Computed values

ZrGa7 (space group Fm-3m, #225)
functional: r2SCAN
unit-cell volume: 562.6 Å³
number of atoms in the cell: 32